Simulation summary

We ran DFT-r2SCAN on Sc2MgZr5 (space group Amm2) and found that its C$_{44}$ is 35.5 GPa, its C$_{55}$ is 31.5 GPa and its C$_{66}$ is 32.3 GPa.

We ran r²SCAN+rVV10 with HSE06 band edges on Zn (0001)/CaF$_{2}$ (110) (fluorite structure) and found that its n-type Schottky barrier is 4.02 eV.